Computed values

HSE06 run on C6Hf3NbTa2 [P3m1, No. 156] finished: density of states N(E) averaged over approximately EF ± 0.4 eV = 0.202 states/eV per atom
r²SCAN run on Ba3Fe3N5 [P-1] finished: B/G = 2.23, longitudinal wave velocity = 4.56 km s⁻¹, S-wave velocity VS = 2.42 km s⁻¹, Debye-averaged speed of sound = 2.70 km s⁻¹, Debye temperature θD = 313 K, minimal lattice thermal conductivity (k_min) = 0.79 W/m·K
r2SCAN+rVV10 run on Cs3UNp2S6 [C2/m] finished: U-site μ_spin magnitude (incl. SOC) = 2.38 μB, Np-site μ_spin magnitude (incl. SOC) = 3.51 μB, total spin moment M_spin with spin–orbit coupling (SOC) = 10.64 μB per formula unit
r²SCAN run on γ-brass Fe2Zn11 finished: net magnetization = 0.24 T, spin polarisation at the Fermi level = -73 %
r2SCAN+rVV10 run on As3GeSi2 [C2/m, No. 12] finished: average net Bader charge per Ge atom = 0.32 e, average net Bader charge per Si atom = 0.84 e, average net Bader charge per As atom = -0.66 e
r2SCAN + SOC run on Al2BaO4 [Ama2, No. 40], conduction-band electrons finished: thermopower S with 1e+18 carriers/cm³ at 900 K = -540 uV/K, thermopower S with 1e+19 carriers/cm³ at 900 K = -343 uV/K, thermopower S with 1e+20 carriers/cm³ at 900 K = -160 uV/K
r²SCAN run on AsSi2Ti5 [I4/mcm, No. 140] finished: Si–Si nearest-neighbor distance = 2.42 angstrom, nearest-neighbour Ti–Si distance = 2.54 angstrom, nearest-neighbour Ti–As distance = 2.70 angstrom
r²SCAN run on GeO6Sn2(20-1) surface [P21/c, No. 14] finished: surface formation energy = 1.49 J m⁻²
r²SCAN run on Zr3RhZn2 [P4/mmm] finished: plasma frequency = 3.38 eV, r.m.s. Fermi speed = 4.13 ×10⁵ m/s, ρ0λ product = 18.5 ×10⁻¹⁶ Ω m², minimum plasma energy ħω_p = 2.83 eV, largest principal plasma frequency = 3.63 eV, resistivity × MFP along the best axis = 16.4 ×10⁻¹⁶ Ω m²
r²SCAN run on LaPdCu2 [Cmcm] finished: number of electrons in occupied 5d states per La atom = 2.3, La 5d-band center vs. EF (occupied states) = -2.63 eV, number of electrons in occupied 4f states per La atom = 0.2, La 4f-band center vs. EF (occupied states) = -2.30 eV, number of electrons in occupied 4d states per Pd atom = 9.3, Pd 4d-band center vs. EF (occupied states) = -3.19 eV
r²SCAN run on Ho4Zr3O12 [P-1] finished: hole mass 14° off the a-axis = 1.9 mₑ, hole effective mass at 13° from the normal to the ab plane = 4.2 mₑ, mh* (13° from b) = 6.9 mₑ
r²SCAN run on HfPd3/6H-SiC(000-1) Schottky contact finished: γ_int = 1.54 J m⁻²